AgCdAsO4 (Fdd2, orthorhombic) by r²SCAN => volume 13.6 Å³ per atom
HgPtSe2 (C2/m, monoclinic) by r2SCAN+rVV10 => E_hull (compound itself excluded from the hull) 83 meV atom⁻¹
Ti2AlN (P63/mmc), +1.2% biaxial strain in the (0001) plane by r²SCAN => volume 13.3 Å³ per atom
delafossite CuInO2 (R-3m) by GGA-PBEsol => compression modulus 134 GPa
K2Sr2W3O12 (P1, triclinic) by r²SCAN => modulus of rigidity 11.5 GPa, Young's modulus E 30 GPa
Ba2SnP2F2 (P-4m2, tetragonal), gap: HSE06, wavelength: 589, thickness: 500 by r²SCAN => calculated E_P at the smallest direct gap 0.38 eV
LiCaN (Pnma, orthorhombic) by r2SCAN+rVV10 (remark: without LO-TO splitting) => highest optical phonon frequency at Γ 632 cm^-1
SrSn (Cmcm, orthorhombic) by r2SCAN+rVV10 => free-carrier plasma frequency along the direction where it is highest 3.15 eV, largest minus smallest principal plasma frequency 1.39 eV